| compound | space group | case | functional | E_vac − E_CBM [eV] |
|---|---|---|---|---|
| CsAuSe3 (cesium gold selenide) | No. 15 | (1 0 0) facet, thickness t = 9.1 Å | r2SCAN | 3.4 |
| La2LuScO6 (lanthanum lutetium scandium oxide) | No. 187 | (11-20) facet, thickness t = 3.8 Å | r²SCAN+D3(BJ)-ATM | 1.7 |
| C10H8CoN8O2 | P-1 | (100) surface, ending in O2H2 over H, from the bulk band edges | r²SCAN+rVV10 | 3.3 |
| Rb5GeP3(1 0 0) surface | No. 62 | Rb-terminated, with Rb and P beneath, from the bulk band edges | HSE06 | 1.2 |
| Ga2GeO4(0 1 0) surface | No. 40 | terminated by half a plane of O, with Ge beneath, from the bulk band edges | r2SCAN | 3.9 |
| Sr2MgTeO6(0 0 1) surface | No. 12 | terminated by half a plane of Mg, with O beneath, from the bulk band edges | r2SCAN | 1.1 |
| layered hexagonal MgMoN2(10-11) surface | - | Mo-terminated, with N beneath, from the bulk band edges | r2SCAN | 2.8 |
| LaO3 (lanthanum oxide) | No. 63 | (0 0 1) facet, thickness t = 8.3 Å | r2SCAN | 3.6 |
| Cd3BeS4 (cadmium beryllium sulfide) | No. 121 | (1 1 0) facet, S-terminated, with 2 Cd beneath, from the bulk band edges | HSE06 | 3.9 |
| BaSi4O9(10-10) surface | No. 150 | O-terminated, with SiO beneath, from the bulk band edges | HSE06 | 2.6 |
| Cs2H2SiP4O14(1 0 -1) surface | No. 2 | terminated by H (out of HP), with O, Cs, O, P (out of HP) and O beneath, from the bulk band edges | r2SCAN | 0.5 |
| In4Sn3O12 (indium tin oxide) | No. 1 | (3 1 0) facet, InO3-terminated, with In3Sn2O6 beneath, from the bulk band edges | r2SCAN | 5.2 |
| Al5C3N(0001) surface | No. 194 | Al-terminated, with C beneath, from the bulk band edges | r2SCAN | 2.5 |
| SrLaAuSTe2(0 1 0) surface | No. 63 | thickness t = 7.2 Å | PBEsol+D3(BJ) | 2.9 |
| AgAuAl2O4 (silver gold aluminum oxide) | No. 187 | (11-20) facet, thickness t = 4.3 Å | HSE06 | 3.2 |
| V(PO4)F(1 1 -1) surface | No. 15 | terminated by half a plane of O, with P, half a plane of O and 2 O beneath, from the bulk band edges | HSE06 | 8.3 |